Crystal	Symmetry	System	Theory	Result
Ta₂W₂O₁₁	R3̄m	free carriers (electrons)	HSE06+SOC	Seebeck coefficient at 900 K (doping 1e+18 per cm³) -638 μV/K; Seebeck coefficient at 900 K (doping 1e+19 per cm³) -441 μV/K; Seebeck coefficient at 900 K (doping 1e+20 per cm³) -253 μV/K; Seebeck coefficient at 900 K (doping 1e+21 per cm³) -125 μV/K
SrMgGa	P4/nmm	-	r2SCAN	states at the Fermi level 0.55 per eV per atom
Hf₃C₂N	C2/m	-	r2SCAN	volume 12.2 Å³/atom
ordered SiSe₀.₅S₁.₅	Cm	N atom occupying a Se lattice site	r²SCAN+rVV10 with HSE06 band edges	zero phonon line (electron capture at charge 0) 2.44 eV; relaxation energy (electron capture at charge 0) 0.24 eV; mean phonon energy (electron capture at charge 0) 74 meV; lower bound on the Huang Rhys factor (electron capture at charge 0) 3.3; classical barrier to nonradiative capture (electron capture at charge 0) 5.00 eV; emission peak if radiative (electron capture at charge 0) 2.20 eV